DFT results

We ran r²SCAN on VFeSi (space group P-62m) and found that its net moment is 0.00 μB/formula unit. When Co4Si3B (space group R3) is calculated with r²SCAN (remark: the magnetic order is undecided), the net moment is 0.00 μB/formula unit. We ran r²SCAN+D4 on LiAlSi2O6 (space group C222) and found that its net moment is 0.00 μB/formula unit. When AuTaWTe5 (space group Pm) is calculated with r²SCAN+rVV10, the net moment is 0.00 μB/formula unit. We ran GGA-PBEsol on La13Rh4Sb9Se4 (space group R3) and found that its net moment is 0.00 μB/formula unit. When Bi2Sb3P3 (space group C2/c) is calculated with r²SCAN+rVV10, the net moment is 0.00 μB/formula unit. We ran r²SCAN on NpAsSe (space group P21/m) and found that its net moment is 0.00 μB/formula unit. When Sc3V13C14 (space group R32) is calculated with r²SCAN, the net moment is 0.00 μB/formula unit. When Na2CoTeO6 (space group R3) is calculated with r²SCAN+U, the net moment is 0.00 μB/formula unit. We ran r²SCAN+rVV10 on GeVTe3 (space group P-1) and found that its net moment is 0.00 μB/formula unit. We ran r²SCAN on NaCaMgAlSi4O12 (space group C2) and found that its net moment is 0.00 μB/formula unit. When HoNiGe3 (space group Cmmm) is calculated with r²SCAN (remark: 4f moments left out), the net moment is 0.00 μB/formula unit. When Cs3Ca2PuO6 (space group C2/m) is calculated with r²SCAN+U, the net moment is 0.00 μB/formula unit. When NiCu (space group Pmmn) is calculated with r²SCAN+rVV10 (remark: other calculations of this phase find no net moment), the net moment is 0.54 μB/formula unit. When lithium metasilicate (space group Cmc2_1) is calculated with PBE0, the net moment is 0.00 μB/formula unit. We ran r²SCAN+rVV10 on SrCrMoS4 (space group Pm) and found that its net moment is 0.00 μB/formula unit.